With r2SCAN+rVV10, we obtain for H4Mg3O9Si2 in P63cm a mean on site force constant (Mg) of 207 N/m, a mean on site force constant (H) of 289 N/m, a mean on site force constant (Si) of 738 N/m and a mean on site force constant (O) of 383 N/m. With r²SCAN, we obtain for Ba6Cl2O12PtRu2 in P-3m1 a mean on site force constant (Ba) of 86 N/m, a mean on site force constant (Pt) of 703 N/m, a mean on site force constant (Ru) of 598 N/m, a mean on site force constant (O) of 178 N/m and a mean on site force constant (Cl) of 30 N/m. With r²SCAN, we obtain for Sr2InRh3O8 (strontium indium rhodium oxide) in R3m a mean on site force constant (Sr) of 124 N/m, a mean on site force constant (In) of 266 N/m, a mean on site force constant (Rh) of 466 N/m and a mean on site force constant (O) of 201 N/m. With r2SCAN+U+rVV10, we obtain for Cs3CoCl5 (cesium cobalt chloride) in I4/mcm a mean on site force constant (Cs) of 29 N/m, a mean on site force constant (Co) of 162 N/m and a mean on site force constant (Cl) of 55 N/m. With r²SCAN, we obtain for half-Heusler GaLiSi a mean on site force constant (Li) of 44 N/m, a mean on site force constant (Ga) of 146 N/m and a mean on site force constant (Si) of 139 N/m. Calculations on RbAg(NO3)2 in P21/c with r²SCAN yield a mean on site force constant (Rb) of 36 N/m, a mean on site force constant (Ag) of 51 N/m, a mean on site force constant (N) of 911 N/m and a mean on site force constant (O) of 365 N/m. With r²SCAN, we obtain for BCa2FN2 in Pnma a mean on site force constant (Ca) of 126 N/m, a mean on site force constant (B) of 603 N/m, a mean on site force constant (N) of 364 N/m and a mean on site force constant (F) of 75 N/m. Calculations on Sr2CaO3 (strontium calcium oxide) in Fddd with r²SCAN yield a mean on site force constant (Sr) of 135 N/m, a mean on site force constant (Ca) of 119 N/m and a mean on site force constant (O) of 99 N/m. With r²SCAN, we obtain for BaYF5 in C2/c a mean on site force constant (Ba) of 113 N/m, a mean on site force constant (Y) of 262 N/m and a mean on site force constant (F) of 88 N/m.